Q: What does PET-OMat-S (machine-learned potential) give for MoNbO<sub>4</sub> [P2<sub>1</sub>/c]?
A: The unit-cell volume is 137.1 Å³ and the number of formula units Z is 2.

Task: estimate the GGA-PBEsol result for PdPtSrO<sub>6</sub> [P312].
Answer: volume of the unit cell 124.0 Å³, number of atoms in the cell 9 and volume per atom 13.78 Å³

Task: estimate the SevenNet-l3i5 (machine-learned potential) result for HfNi4S4 [I-42m].
Answer: unit cell volume 296.7 Å³ and number of formula units Z 2

Task: estimate the PET-OMAD-S (machine-learned potential) result for Zn<sub>3</sub>CdBe<sub>3</sub>Te<sub>7</sub> [R3m].
Answer: volume of the unit cell (hexagonal axes) 1103 Å³, number of atoms in the cell 42 and volume per atom 26.26 Å³

Task: estimate the GGA-PBE result for GaScO<sub>3</sub> [R32].
Answer: unit-cell volume (hexagonal axes) 331.8 Å³ and number of formula units Z 6

Q: What does MACE-MPA-0 (machine-learned potential) give for Sn<sub>4</sub>Pd<sub>3</sub>Au [C2/m]?
A: The unit cell volume is 344.1 Å³ and the number of atoms in the cell is 16.

Task: estimate the SevenNet-l3i5 (machine-learned potential) result for AgTi<sub>2</sub> [Fmmm].
Answer: unit cell volume 208.7 Å³ and number of formula units Z 4

Task: estimate the PBE+D3(BJ) result for CrMoSe<sub>6</sub> [Pm].
Answer: unit cell volume 211.9 Å³, number of formula units Z 1 and volume per atom 26.49 Å³

Task: estimate the r2SCAN+SOC result for In<sub>2</sub>Ag<sub>2</sub>MgSr [P-3m1].
Answer: conventional cell volume 149.1 Å³, number of atoms in the cell 6 and volume per atom 24.85 Å³

Task: estimate the r2SCAN+rVV10 result for AlCl3 [C2/m].
Answer: cell volume V (16 atoms) 352.8 Å³

Q: What does r²SCAN give for LaIrAl3 [I4mm]?
A: The conventional cell volume (Z = 2) is 202.0 Å³ and the volume per atom is 20.20 Å³.

Task: estimate the GGA-PBEsol result for Ag<sub>2</sub>Mg<sub>5</sub>Ca [Immm].
Answer: volume of the unit cell 361.0 Å³ and number of atoms in the cell 16

Q: What does r²SCAN give for Bi<sub>2</sub>YLiNaCs [Pmmn]?
A: The unit cell volume (Z = 2) is 437.3 Å³.

Task: estimate the r²SCAN result for UO<sub>3</sub> [P2/m].
Answer: unit cell volume (20 atoms) 378.8 Å³

Task: estimate the optB88-vdW result for Sr2Co2O5 [Ima2].
Answer: conventional cell volume (36 atoms) 470.5 Å³

Q: What does PET-OMat-S (machine-learned potential) give for Ni<sub>2</sub>Pd<sub>2</sub>TiHf<sub>2</sub>As<sub>4</sub> [Pm]?
A: The cell volume V is 183.9 Å³ and the number of atoms in the cell is 11.

Task: estimate the r²SCAN result for In<sub>3</sub>Rh<sub>2</sub>Hf<sub>3</sub> [P-62m].
Answer: unit cell volume 156.2 Å³ and number of formula units Z 1

Task: estimate the rVV10 result for LuNi [Pnma].
Answer: unit cell volume (8 atoms) 151.6 Å³

Q: What does Buckingham (force field) give for rutile TiO<sub>2</sub> [P4<sub>2</sub>/mnm]?
A: The unit-cell volume (Z = 2) is 60.73 Å³.

Task: estimate the GGA-PBEsol result for CrTe5 [Cmmm].
Answer: cell volume 347.7 Å³, number of formula units Z 2 and volume per atom 28.97 Å³

Q: What does r2SCAN+rVV10 give for ZrTeSe2 [P-1]?
A: The unit cell volume (Z = 4) is 419.5 Å³ and the volume per atom is 26.22 Å³.

Task: estimate the PET-OMat-S (machine-learned potential) result for TiBi<sub>2</sub>MgS<sub>6</sub> [R3].
Answer: unit cell volume (hexagonal axes, Z = 3) 695.6 Å³

Q: What does Stillinger-Weber (force field) give for CdHgSeTe [R3m]?
A: The cell volume V (hexagonal axes) is 368.1 Å³, the number of formula units Z is 3 and the volume per atom is 30.67 Å³.

Task: estimate the r²SCAN result for Ce3Pd5Si [Imma].
Answer: volume of the unit cell 731.5 Å³, number of atoms in the cell 36 and volume per atom 20.32 Å³